Calculated properties

| Compound | Space group | Functional | Remark | Result |
|---|---|---|---|---|
| Tl2HgCdInTa3O14 | C2/m | r2SCAN+rVV10 | - | total magnetic moment 0.00 μB per formula unit |
| tetragonal NdOBr | P4/nmm | HSE06+SOC | other calculations of this phase find no net moment | magnetic moment 2.93 μB/formula unit |